{"compound": "Sm(SeO3)Cl", "space_group": "Pnma", "system": "substitutional Ce impurity at the Sm site (Ce_Sm), in equilibrium with the phases into which the crystal would decompose", "method": "r2SCAN with HSE06 band edges", "formation energy with Fermi level at valence band top (charge +1) [eV]": -1.51, "formation energy with Fermi level at valence band top (charge 0) [eV]": 0.73, "formation energy with Fermi level at valence band top (charge -1) [eV]": 5.61, "formation energy with Fermi level at valence band top (charge -2) [eV]": 10.18, "formation energy with Fermi level at valence band top (charge -3) [eV]": 14.94}